r²SCAN+rVV10 gives Al4(P2S6)3 (C2, No. 5) a stiffness coefficient c11 of 125 GPa, a stiffness coefficient c12 of 30.3 GPa, a stiffness coefficient c13 of 3.7 GPa, a stiffness coefficient c22 of 126 GPa, a stiffness coefficient c23 of 4.0 GPa and a stiffness coefficient c33 of 35.6 GPa.
vdW-DF-cx gives Zr2GeAs3 (P-4m2, No. 115) a formation energy of -0.9 eV/atom.
WC predicts that AgAlS2 (P3m1, No. 156) (+1% strain along the [11-20] axis, no transverse cell relaxation) has a strain energy of 0.742 meV per atom and a uniaxial stress (+ tensile, − compressive) of 1.266 GPa.
r²SCAN with HSE06 band edges predicts that Zr vacancy in Pb2ZrTiO6 (R3m) (in the growth that favours it most) has an E_form at the VBM (q = +2) of 2.95 eV, an E_form at the VBM (q = +1) of 3.11 eV, an E_form at the VBM (q = 0) of 3.91 eV, an E_form at the VBM (q = -1) of 5.04 eV, an E_form at the VBM (q = -2) of 6.06 eV and an E_form at the VBM (q = -4) of 7.28 eV.
r²SCAN+rVV10 with HSE06 band edges gives Se vacancy in MgHg4Se5 (I-4m2) (site 2c at 0 0.5 0.25, in the growth that favours it most) a formation energy with the Fermi level at midgap of 0.24 eV.
r2SCAN predicts that AgAu8Ga6 (R-3) has an average partial charge on silver by Bader partitioning of 0.13 e, an average partial charge on gold by Bader partitioning of -0.56 e and an average partial charge on gallium by Bader partitioning of 0.73 e.
r2SCAN gives Mo24Si7P (Im-3, No. 204) a formation energy of -0.3 eV/atom.
r²SCAN+rVV10 predicts that BaAgN (C2/m, No. 12) has an interband imaginary permittivity ε″ at 0.5 eV of 35, an interband imaginary permittivity ε″ at 0.75 eV of 21, an interband imaginary permittivity ε″ at 1 eV of 17, an interband imaginary permittivity ε″ at 1.25 eV of 11, an interband imaginary permittivity ε″ at 1.5 eV of 8.8 and an interband imaginary permittivity ε″ at 2 eV of 10.
r2SCAN predicts that TiTa6C3S6 (C2/m, No. 12) has a bulk modulus B0 of 122 GPa.
r²SCAN+D3(BJ) predicts that In2Te5 (C2/m, No. 12) (uniaxial [010] strain of +1.5%) has a longest Te–neighbour distance in the first coordination sphere of 3.052 angstrom and a strain averaged over the two transverse directions of -0.521 %.
r²SCAN+rVV10 predicts that SrYAgSe3 (Cmcm, No. 63) has a mean atomic volume of 25 Å³/atom.
r2SCAN predicts that a neutral Ga vacancy (VGa) (next to 8 Ga and 4 Sc) in ScHfGa6 (P4/mmm, No. 123) (relative to the pure elements, supercell of 32 atoms) (remark: doubtful) has a formation enthalpy of 0.6 eV.